AlIrFeHf (F$\bar{4}$3m, cubic) by DFT (r2SCAN) => average electronic contribution to the dielectric constant 28.81
Ba2CaMoO6 (Fm-3m) by DFT (r2SCAN) => average electronic contribution to the dielectric constant 4.43
ZnRbP$_{3}$O$_{9}$ (R32, rhombohedral) by DFT (r2SCAN) => average electronic contribution to the dielectric constant 2.27